{"formula": "monoclinic CsF6Rb2Y", "sg": "No. 12", "xc": "r2SCAN", "size of the Rb NMR quadrupolar coupling CQ [MHz]": 12.1, "Rb NQR frequency ν_NQR (highest line) [MHz]": 6.79, "electric field gradient (EFG) Vzz at yttrium nuclei [×10²¹ V/m²]": -1.27, "EFG asymmetry (Y)": 0.70}
{"formula": "tetragonal Au4Ba2GeSn3", "sg": "No. 115", "xc": "r2SCAN", "size of the Ge NMR quadrupolar coupling CQ [MHz]": 38.9, "Ge NQR frequency ν_NQR (highest line) [MHz]": 6.48}